Calculated properties

Pb1 Si3 Tl5 [C2/c] | r²SCAN | cell volume V (144 atoms) 3898 Å³
La1 Li3 Sb2 [P3̄m1] | PBEsol | conventional cell volume (Z = 1) 133.9 Å³ | volume per atom 22.32 Å³